La4GaTeSe2 (space group P2/m, No. 10) was studied in r²SCAN+rVV10, where its Ga-site Vzz equals 4.83 ×10²¹ V/m², its gallium electric field gradient (EFG) asymmetry parameter equals 0.16, its magnitude of the Ga quadrupole coupling constant equals 20.0 MHz, its frequency of the uppermost Ga NQR line equals 10.0 MHz, its Te-site Vzz equals 3.50 ×10²¹ V/m² and its tellurium electric field gradient (EFG) asymmetry parameter equals 0.95.
CaHfV2O8 (space group I-4m2) was studied in r2SCAN, where its first-order pressure coefficient of the electronic gap equals 5.2 meV/GPa, its calculated derivative of the band gap with respect to ln V equals -0.78 eV, its calculated derivative of the smallest direct gap with respect to ln V equals -0.77 eV and its K equals 150 GPa.
HfAu6Zn5 (space group P2/m, No. 10) was studied in r2SCAN, where its density of states at the Fermi energy including spin-orbit interaction equals 0.27 per eV per atom.
Within r²SCAN+rVV10, orthorhombic BaBr2 is found to have a Ba-site Vzz of -4.93 ×10²¹ V/m², a barium electric field gradient (EFG) asymmetry parameter of 0.81, a magnitude of the Ba quadrupole coupling constant of 28.1 MHz and a frequency of the uppermost Ba NQR line of 15.5 MHz.
Within PET-OMat-S (machine-learned potential), BeAg2SiTe4 (space group I-4) is found to have a wavenumber of the lowest-lying optical phonon at the Brillouin zone centre (negative if imaginary) of 30.63 cm-1, a directionally averaged lattice thermal conductivity κL at 300 K of 1.423 W/m·K, a κ_lat ⊥ c at 300 K of 1.473 W/m·K, a lattice thermal conductivity in the c direction at 300 K of 1.323 W/m·K and a directionally averaged lattice thermal conductivity at 300 K without isotope scattering of 1.432 W/m·K.
La2NiRhZn4 (space group Amm2) was studied in r2SCAN, where its elastic shear modulus equals 27.1 GPa, its Young's modulus E equals 73.1 GPa, its Poisson ratio equals 0.35, its density ρ equals 7.65 g/cm3, its K equals 78.1 GPa and its universal elastic anisotropy (AU) equals 3.6.
Within r2SCAN, Heusler Pd2ZrAl (space group Fm-3m, No. 225) is found to have an imaginary dielectric function ε2 (interband only) at 3 eV of 9.0 and an imaginary dielectric function ε2 (interband only) at 5 eV of 13.
Cs2ZnSnSe2S2 (space group C2/c, No. 15) (temperature: 300) was studied in Boltzmann equation in PET-MAD, on a structure that the potential relaxed and DFT didn't, where its proportion of lattice thermal conductivity due to interband phonon tunnelling at 300 K (Boltzmann transport, machine-learned interatomic potential) equals 24.27 %, its fraction of the scattering of heat-carrying phonons arising from four-phonon (4ph) processes at 300 K in a Boltzmann transport calculation with a machine learning interatomic potential (MLIP) equals 10.3 %, its Λ50 at 300 K (phonon BTE, MLIP) equals 28.1 nm, its BTE-calculated a-axis lattice thermal conductivity κL at T = 300 K using a machine learning potential (MLP) equals 0.65 W/m·K, its lattice thermal conductivity κb at 300 K from BTE calculations with an ML potential equals 0.64 W/m·K and its c-axis κ_lat at 300 K from Boltzmann transport with a machine-learned force field equals 0.39 W/m·K.